Simulation summary

Within vdW-DF3-opt2, the (100) surface of BaCu2Si (space group Pmmn) (12.5 Å film) (remark: doubtful) is found to have a density of states within about 0.2 eV of the Fermi level of 0.405 states/eV per atom.
Within rSCAN, cubic NbC (strained +5.4% in shear between [110] and [001]) is found to have a density of states within about 0.2 eV of the Fermi level of 0.353 states/eV per atom, a mean Fermi velocity of 8.263 10⁵ m/s, an energy relative to the unstrained cell of 18.38 meV/atom and a shear stress of 9.820 GPa.